[r²SCAN+SOC] cubic ordered Mg₀.₂₅Hg₀.₇₅Se [P-43m, cubic], electron carriers (remark: The undoped crystal's own electrons and holes change the coefficient by 10 μV/K or more up to 10¹⁸ per cm³ at 600 K and up to 10¹⁹ at 900 K, and the second set's often at heavier doping and lower temperature too. Those values hang on the gap, and on giving electrons and holes the same relaxation time. r2SCAN usually makes a gap too narrow. HSE06 gives these bands a gap of 0.65 eV): thermopower at 900 K for a doping level of 1e+18 cm⁻³ = -122 μV K⁻¹, thermopower at 900 K for a doping level of 1e+19 cm⁻³ = -120 μV K⁻¹
[HSE06+SOC] B2 GaRh, holes: thermopower at 900 K for a doping level of 1e+18 cm⁻³ = -9 μV K⁻¹, thermopower at 900 K for a doping level of 1e+19 cm⁻³ = -9 μV K⁻¹, thermopower at 900 K for a doping level of 1e+20 cm⁻³ = -9 μV K⁻¹, thermopower at 900 K for a doping level of 1e+21 cm⁻³ = -8 μV K⁻¹
[r²SCAN+SOC] rhombohedral Sr₃As₂O₈ [R-3m, rhombohedral], electron carriers: thermopower at 900 K for a doping level of 1e+18 cm⁻³ = -528 μV K⁻¹, thermopower at 900 K for a doping level of 1e+19 cm⁻³ = -331 μV K⁻¹, thermopower at 900 K for a doping level of 1e+20 cm⁻³ = -151 μV K⁻¹
[HSE06+SOC] trigonal Hg₃SiS₂F₆ [P-3m1, trigonal], electron carriers: thermopower at 900 K for a doping level of 1e+18 cm⁻³ = -588 μV K⁻¹, thermopower at 900 K for a doping level of 1e+19 cm⁻³ = -390 μV K⁻¹, thermopower at 900 K for a doping level of 1e+20 cm⁻³ = -200 μV K⁻¹, thermopower at 900 K for a doping level of 1e+21 cm⁻³ = -59 μV K⁻¹
[r²SCAN+SOC] CuAu-ordered GaAs₀.₅P₀.₅ [P-4m2, tetragonal], electron carriers: thermopower at 900 K for a doping level of 1e+18 cm⁻³ = -672 μV K⁻¹, thermopower at 900 K for a doping level of 1e+19 cm⁻³ = -475 μV K⁻¹, thermopower at 900 K for a doping level of 1e+20 cm⁻³ = -287 μV K⁻¹, thermopower at 900 K for a doping level of 1e+21 cm⁻³ = -131 μV K⁻¹
[HSE06+SOC] CsAu2F7 [C2/c], holes (remark: The holes are so heavy that they may hop rather than move in bands, which the calculation assumes): thermopower at 900 K for a doping level of 1e+18 cm⁻³ = 806 μV K⁻¹, thermopower at 900 K for a doping level of 1e+19 cm⁻³ = 607 μV K⁻¹, thermopower at 900 K for a doping level of 1e+20 cm⁻³ = 409 μV K⁻¹, thermopower at 900 K for a doping level of 1e+21 cm⁻³ = 210 μV K⁻¹
[r²SCAN+SOC] NaVO2F2 [P21], holes: thermopower at 900 K for a doping level of 1e+18 cm⁻³ = 815 μV K⁻¹, thermopower at 900 K for a doping level of 1e+19 cm⁻³ = 617 μV K⁻¹, thermopower at 900 K for a doping level of 1e+20 cm⁻³ = 418 μV K⁻¹, thermopower at 900 K for a doping level of 1e+21 cm⁻³ = 215 μV K⁻¹
[r²SCAN+SOC] åkermanite (MgCa₂Si₂O₇), holes: thermopower at 900 K for a doping level of 1e+18 cm⁻³ = 858 μV K⁻¹, thermopower at 900 K for a doping level of 1e+19 cm⁻³ = 659 μV K⁻¹, thermopower at 900 K for a doping level of 1e+20 cm⁻³ = 461 μV K⁻¹, thermopower at 900 K for a doping level of 1e+21 cm⁻³ = 261 μV K⁻¹
[HSE06+SOC] Cs3(B12H12)Cl [R-3m], holes: thermopower at 900 K for a doping level of 1e+18 cm⁻³ = 828 μV K⁻¹, thermopower at 900 K for a doping level of 1e+19 cm⁻³ = 630 μV K⁻¹, thermopower at 900 K for a doping level of 1e+20 cm⁻³ = 431 μV K⁻¹, thermopower at 900 K for a doping level of 1e+21 cm⁻³ = 230 μV K⁻¹
[r²SCAN+SOC] monoclinic Ca₄O₃F₂ [C2/m, monoclinic], electron carriers: thermopower at 900 K for a doping level of 1e+18 cm⁻³ = -602 μV K⁻¹, thermopower at 900 K for a doping level of 1e+19 cm⁻³ = -406 μV K⁻¹, thermopower at 900 K for a doping level of 1e+20 cm⁻³ = -226 μV K⁻¹, thermopower at 900 K for a doping level of 1e+21 cm⁻³ = -93 μV K⁻¹
[HSE06+SOC] CaSc2S4 [Pnma], electrons: thermopower at 900 K for a doping level of 1e+18 cm⁻³ = -606 μV K⁻¹, thermopower at 900 K for a doping level of 1e+19 cm⁻³ = -408 μV K⁻¹, thermopower at 900 K for a doping level of 1e+20 cm⁻³ = -221 μV K⁻¹, thermopower at 900 K for a doping level of 1e+21 cm⁻³ = -97 μV K⁻¹
[HSE06+SOC] tetragonal CuHfGe [I4/mmm, tetragonal], electron carriers: thermopower at 900 K for a doping level of 1e+18 cm⁻³ = -3 μV K⁻¹, thermopower at 900 K for a doping level of 1e+19 cm⁻³ = -3 μV K⁻¹, thermopower at 900 K for a doping level of 1e+20 cm⁻³ = -3 μV K⁻¹, thermopower at 900 K for a doping level of 1e+21 cm⁻³ = -2 μV K⁻¹
[HSE06+SOC] orthorhombic Nb₂BaO₆ [Pmma, orthorhombic], electron carriers: thermopower at 900 K for a doping level of 1e+18 cm⁻³ = -667 μV K⁻¹, thermopower at 900 K for a doping level of 1e+19 cm⁻³ = -469 μV K⁻¹, thermopower at 900 K for a doping level of 1e+20 cm⁻³ = -272 μV K⁻¹, thermopower at 900 K for a doping level of 1e+21 cm⁻³ = -97 μV K⁻¹
[r²SCAN+SOC] fluorite-type RaF₂, holes (remark: The holes are so heavy that they may hop rather than move in bands, which the calculation assumes): thermopower at 900 K for a doping level of 1e+18 cm⁻³ = 913 μV K⁻¹, thermopower at 900 K for a doping level of 1e+19 cm⁻³ = 715 μV K⁻¹, thermopower at 900 K for a doping level of 1e+20 cm⁻³ = 516 μV K⁻¹, thermopower at 900 K for a doping level of 1e+21 cm⁻³ = 318 μV K⁻¹
[HSE06+SOC] trigonal Zn₂YbAs₂ [P-3m1, trigonal], electron carriers: thermopower at 900 K for a doping level of 1e+18 cm⁻³ = -353 μV K⁻¹, thermopower at 900 K for a doping level of 1e+19 cm⁻³ = -389 μV K⁻¹, thermopower at 900 K for a doping level of 1e+20 cm⁻³ = -240 μV K⁻¹, thermopower at 900 K for a doping level of 1e+21 cm⁻³ = -90 μV K⁻¹
[HSE06+SOC] tetragonal Ga₄GeSb₂Se [I-42m, tetragonal], electron carriers: thermopower at 900 K for a doping level of 1e+18 cm⁻³ = -362 μV K⁻¹, thermopower at 900 K for a doping level of 1e+19 cm⁻³ = -286 μV K⁻¹, thermopower at 900 K for a doping level of 1e+20 cm⁻³ = -131 μV K⁻¹